Calculations on Cu6 La4 Mn1 S10 (space group P-1) (using the r²SCAN-relaxed structure) with LC-ωPBE yield a calculated smallest direct gap of 7.19 eV.